Computed values

With PBEsol, we obtain for the tantalum vanadium boride Ta2VB6 (space group R-3m, No. 166) a unit-cell volume (hexagonal axes, 27 atoms) of 233.6 Å³.
Calculations on Sn4Pb2SiC (space group I-4, No. 82) with LDA yield a volume of the unit cell of 422.4 Å³ and a number of atoms in the cell of 16.
With r2SCAN, we obtain for the calcium yttrium gallium oxide CaYGa3O7 (space group Cmm2, No. 35) a volume of the unit cell (48 atoms) of 634.6 Å³ and a volume per atom of 13.22 Å³.
With HSE06, we obtain for the lutetium scandium silver selenide Lu2Sc3AgSe8 (space group R3m, No. 160) a unit-cell volume (hexagonal axes) of 1112 Å³ and a number of atoms in the cell of 42.